* tetragonal CoIr$_4$ [I4/m]: PBEsol+DMFT maximum long-time d-shell magnetic moment in the paramagnetic phase 0.591 Bohr magnetons, largest instantaneous d-shell magnetic moment 1.599 Bohr magnetons, quasiparticle mass renormalization 1.345